Computed values

Q: What does PBEsol+DMFT at 600 K with a fixed double counting give for Ti<sub>3</sub>NiCu<sub>2</sub> (P-3m1, no. 164) (double counting: fixed, bands: pbesol, kelvin: 600)?
A: The magnetic ions' share of the states at the poorer edge of the gap by DMFT, taken as 0 if there is no gap or a wide band sets it is 0.00 % and the electronic heat capacity coefficient by DMFT is 29.4 mJ/(mol K²).

Task: estimate the PBEsol+DMFT result for MgCdCo<sub>2</sub>Te<sub>4</sub> (I-4m2, no. 119).
Answer: electronic heat capacity coefficient γ 51.568 mJ/(mol K²)

Task: estimate the r2SCAN meta-GGA result for Ti<sub>3</sub>CoAu (Cmcm, no. 63).
Answer: energy above hull 92 meV/atom, cohesive energy 4.76 eV/atom, states at Fermi level 0.70 per eV per atom, unenhanced Sommerfeld coefficient 8.25 mJ/(mol K²), density 8.55 g/cm³ and formation energy with spin-orbit coupling -0.343 eV/atom

Q: What does PBEsol+DMFT give for Mo3Ru3AgAl (Pmm2)?
A: The electronic heat capacity coefficient γ is 25.216 mJ/(mol K²).

Q: What does r2SCAN+rVV10 give for Ba<sub>8</sub>Rh<sub>2</sub>Au (C2/m, no. 12)?
A: The energy above hull is 30 meV/atom, the cohesive energy is 3.29 eV/atom, the states at Fermi level is 0.60 per eV per atom, the unenhanced Sommerfeld coefficient is 15.5 mJ/(mol K²), the density is 4.79 g/cm³ and the formation energy with spin-orbit coupling is -0.256 eV/atom.

Q: What does r2SCAN meta-GGA give for Au<sub>2</sub>ZnIn (P2<sub>1</sub>/m, no. 11)?
A: The energy above hull is 61 meV/atom, the cohesive energy is 2.87 eV/atom, the states at Fermi level is 0.33 per eV per atom, the unenhanced Sommerfeld coefficient is 3.12 mJ/(mol K²), the density is 12.66 g/cm³ and the formation energy with spin-orbit coupling is -0.200 eV/atom.

Q: What does r2SCAN meta-GGA give for TiCrPt6 (P4/mmm)?
A: The energy above hull is 0.0 meV/atom, the cohesive energy is 5.93 eV/atom, the states at Fermi level is 0.83 per eV per atom, the unenhanced Sommerfeld coefficient is 15.60 mJ/(mol K²), the density is 17.62 g/cm³ and the formation energy with spin-orbit coupling is -0.626 eV/atom.

Task: estimate the r2SCAN meta-GGA result for Ca<sub>6</sub>MnN<sub>5</sub> (P6<sub>3</sub>/mcm, no. 193).
Answer: isochoric heat capacity (50 K) 34 J/(mol K), isochoric heat capacity (100 K) 115 J/(mol K), isochoric heat capacity (200 K) 209 J/(mol K), isochoric heat capacity (298 K) 248 J/(mol K), isochoric heat capacity (600 K) 284 J/(mol K) and isochoric heat capacity (1000 K) 294 J/(mol K)

Task: estimate the r2SCAN meta-GGA result for ScTaFe2 (P4/mmm).
Answer: energy above hull 140 meV/atom, cohesive energy 5.31 eV/atom, states at Fermi level 0.31 per eV per atom, unenhanced Sommerfeld coefficient 2.92 mJ/(mol K²), density 9.78 g/cm³ and formation energy with spin-orbit coupling 0.008 eV/atom

Task: estimate the r2SCAN meta-GGA result for V<sub>3</sub>Si (trivanadium silicide) (I-42m, no. 121).
Answer: energy above hull 115 meV/atom, cohesive energy 5.06 eV/atom, states at Fermi level 0.52 per eV per atom, unenhanced Sommerfeld coefficient 4.96 mJ/(mol K²) and density 5.69 g/cm³
In the lab, V3Si (A15, Pm-3n) shows a Sommerfeld coefficient of 55.6 mJ/(mol K²). In the lab, V3Si (cubic, Pm-3n) shows a density of 5.74 g/cm³.

Q: What does a learned potential, quasi-harmonic to first order, at constant pressure, without any electrons' part, on a structure that the potential relaxed and DFT didn't give for Sc<sub>2</sub>InS<sub>4</sub> (C2/m, no. 12)?
A: The heat capacity at constant pressure at 300 K by a learned potential is 157.5 J/(mol K).

Q: What does r2SCAN meta-GGA give for Mg<sub>2</sub>Cd<sub>2</sub>SeTe<sub>3</sub> (Fmm2, no. 42)?
A: The lowest optical phonon at the zone centre (negative if imaginary) is 46.16 cm⁻¹, the mean linear thermal expansion coefficient at 300 K is 5.260 10⁻⁶/K, the mean Grüneisen parameter at 300 K is 0.543, the heat capacity at constant pressure at 300 K is 191.04 J/(mol K) and the entropy at 298.15 K is 331.52 J/(mol K).

Task: estimate the r2SCAN meta-GGA result for Mo6Fe3RhN2 (P21).
Answer: energy above hull 42 meV/atom, cohesive energy 5.43 eV/atom, states at Fermi level 0.66 per eV per atom, unenhanced Sommerfeld coefficient 18.6 mJ/(mol K²) and density 9.54 g/cm³

Task: estimate the r2SCAN+rVV10 result for Ba<sub>2</sub>ZnSe<sub>3</sub> (Pnma, no. 62).
Answer: isochoric heat capacity (50 K) 70.2 J/(mol K), isochoric heat capacity (100 K) 118.2 J/(mol K), isochoric heat capacity (200 K) 140.4 J/(mol K), isochoric heat capacity (298 K) 145.2 J/(mol K), isochoric heat capacity (600 K) 148.8 J/(mol K) and isochoric heat capacity (1000 K) 149.4 J/(mol K)

Q: What does PET-OMAD-S (machine-learned potential) give for Hf<sub>2</sub>MoCu (Fm-3m, no. 225)?
A: The lowest optical phonon at the zone centre (negative if imaginary) is 144.4 cm⁻¹, the mean linear thermal expansion coefficient at 300 K is 8.610 10⁻⁶/K, the mean Grüneisen parameter at 300 K is 1.627, the heat capacity at constant pressure at 300 K is 97.24 J/(mol K) and the entropy at 298.15 K is 149.32 J/(mol K).

Q: What does r2SCAN+rVV10 give for WMoTeSeS<sub>2</sub> (P3m1, no. 156)?
A: The isochoric heat capacity (50 K) is 28.2 J/(mol K), the isochoric heat capacity (100 K) is 72.0 J/(mol K), the isochoric heat capacity (200 K) is 118.2 J/(mol K), the isochoric heat capacity (298 K) is 133.8 J/(mol K), the isochoric heat capacity (600 K) is 145.2 J/(mol K) and the isochoric heat capacity (1000 K) is 148.2 J/(mol K).

Q: What does GGA-PBEsol give for MgBeSn<sub>2</sub>As<sub>4</sub> (I-4, no. 82)?
A: The lowest optical phonon at the zone centre (negative if imaginary) is 64.00 cm⁻¹, the mean linear thermal expansion coefficient at 300 K is 4.590 10⁻⁶/K, the mean Grüneisen parameter at 300 K is 0.528, the heat capacity at constant pressure at 300 K is 181.36 J/(mol K) and the entropy at 298.15 K is 261.36 J/(mol K).

Q: What does r2SCAN meta-GGA give for Pu2Al3Ge (R-3m)?
A: The energy above hull is 0.0 meV/atom, the cohesive energy is 4.04 eV/atom, the states at Fermi level is 0.77 per eV per atom, the unenhanced Sommerfeld coefficient is 10.86 mJ/(mol K²), the density is 8.99 g/cm³ and the formation energy with spin-orbit coupling is -0.510 eV/atom.

Task: estimate the PBEsol+DMFT result for PtPdRb2O4 (Amm2).
Answer: electronic heat capacity coefficient γ 31.032 mJ/(mol K²)

Task: estimate the r2SCAN meta-GGA result for Pt5GaBi (P4/mmm).
Answer: energy above hull 84 meV/atom, cohesive energy 5.06 eV/atom, states at Fermi level 0.31 per eV per atom, unenhanced Sommerfeld coefficient 5.11 mJ/(mol K²), density 17.04 g/cm³ and formation energy with spin-orbit coupling -0.203 eV/atom

Q: What does r2SCAN meta-GGA give for Li<sub>7</sub>Sn<sub>3</sub> (P2<sub>1</sub>/m, no. 11)?
A: The energy above hull is 0.0 meV/atom, the cohesive energy is 2.51 eV/atom, the states at Fermi level is 0.16 per eV per atom, the unenhanced Sommerfeld coefficient is 3.7 mJ/(mol K²), the density is 3.69 g/cm³ and the formation energy with spin-orbit coupling is -0.432 eV/atom.
Experiment gives Li7Sn3 (P21/m) a density of 3.72 g/cm³ (monoclinic, directly measured density).

Q: What does r2SCAN meta-GGA give for ZrSn<sub>3</sub> (Cmcm, no. 63)?
A: The energy above hull is 91 meV/atom, the cohesive energy is 4.10 eV/atom, the states at Fermi level is 0.32 per eV per atom, the unenhanced Sommerfeld coefficient is 3.04 mJ/(mol K²), the density is 7.65 g/cm³ and the formation energy with spin-orbit coupling is -0.235 eV/atom.

Q: What does r2SCAN+rVV10 give for LaSnSe (P4/nmm, no. 129)?
A: The energy above hull is 18 meV/atom, the cohesive energy is 5.03 eV/atom, the states at Fermi level is 0.51 per eV per atom, the unenhanced Sommerfeld coefficient is 3.63 mJ/(mol K²), the density is 6.60 g/cm³ and the formation energy with spin-orbit coupling is -1.566 eV/atom.

Q: What does r2SCAN meta-GGA give for Cu2MnGeS4 (I-42m)?
A: The vibrational entropy (50 K) is 28.0 J/(mol K), the vibrational entropy (100 K) is 80.8 J/(mol K), the vibrational entropy (200 K) is 174.4 J/(mol K), the vibrational entropy (298 K) is 243.2 J/(mol K), the vibrational entropy (600 K) is 375.2 J/(mol K) and the vibrational entropy (1000 K) is 475.2 J/(mol K).

Q: What does r2SCAN meta-GGA give for BaSm<sub>2</sub>PdO<sub>5</sub> (P4/mbm, no. 127)?
A: The isochoric heat capacity (50 K) is 44.1 J/(mol K), the isochoric heat capacity (100 K) is 102.6 J/(mol K), the isochoric heat capacity (200 K) is 162.0 J/(mol K), the isochoric heat capacity (298 K) is 188.1 J/(mol K), the isochoric heat capacity (600 K) is 213.3 J/(mol K) and the isochoric heat capacity (1000 K) is 220.5 J/(mol K).

Q: What does PBEsol+DMFT give for HfTiNbN<sub>3</sub> (I4mm, no. 107) (at 1.5 GPa)?
A: The electronic heat capacity coefficient γ is 5.304 mJ/(mol K²).

Q: What does r2SCAN meta-GGA give for CsSr(N3)3 (C2/c)?
A: The isochoric heat capacity (50 K) is 65 J/(mol K), the isochoric heat capacity (100 K) is 123 J/(mol K), the isochoric heat capacity (200 K) is 168 J/(mol K), the isochoric heat capacity (298 K) is 191 J/(mol K), the isochoric heat capacity (600 K) is 228 J/(mol K) and the isochoric heat capacity (1000 K) is 250 J/(mol K).

Task: estimate the PBEsol+DMFT result for TaNb<sub>2</sub>Si<sub>6</sub> (C222, no. 21).
Answer: electronic heat capacity coefficient γ 8.379 mJ/(mol K²)

Q: What does r2SCAN meta-GGA give for La<sub>2</sub>Ir<sub>3</sub>Pd<sub>2</sub>B<sub>4</sub> (Fmmm, no. 69)?
A: The energy above hull is 99 meV/atom, the cohesive energy is 6.33 eV/atom, the states at Fermi level is 0.40 per eV per atom, the unenhanced Sommerfeld coefficient is 10.3 mJ/(mol K²), the density is 11.4 g/cm³ and the formation energy with spin-orbit coupling is -0.672 eV/atom.

Task: estimate the r2SCAN meta-GGA result for Ba<sub>6</sub>RhAu<sub>2</sub>S (R3, no. 146).
Answer: energy above hull 88 meV/atom, cohesive energy 3.55 eV/atom, states at Fermi level 0.73 per eV per atom, unenhanced Sommerfeld coefficient 17.1 mJ/(mol K²), density 5.45 g/cm³ and formation energy with spin-orbit coupling -0.802 eV/atom

Q: What does r2SCAN meta-GGA give for CoNb3S6 (P6322)?
A: The volume at 300 K is 17.65 Å³/atom, the density at 300 K is 4.99 g/cm³, the static bulk modulus is 82 GPa, the bulk modulus at 0 K is 80 GPa, the bulk modulus at 300 K is 79 GPa and the heat capacity at constant pressure at 300 K is 222 J/(mol K).
As measured, it has a density of 5.14 g/cm³ (X-ray).

Q: What does r2SCAN meta-GGA give for AlAm<sub>3</sub>O<sub>5</sub> (I4/mcm, no. 140)?
A: The energy above hull is 53 meV/atom, the cohesive energy is 5.80 eV/atom, the states at Fermi level is 0.64 per eV per atom, the unenhanced Sommerfeld coefficient is 13.59 mJ/(mol K²), the density is 11.13 g/cm³ and the formation energy with spin-orbit coupling is -3.049 eV/atom.